V6WFe (Amm2) / r2SCAN / μ_0M_s: 0.12 T / P(EF): -31 %
K4Pa3UO12 (Im-3m) / r2SCAN / μ_0M_s: 0.036 T
radium gadolinium manganese oxide (RaGdMn2O5) (P4/mmm) / r2SCAN+U / μ_0M_s: 0.67 T / P(EF): 2 %
chromium aluminum silicide (Cr4Al13Si4) (F-43m) / r2SCAN / μ_0M_s: 0.083 T / P(EF): -24 %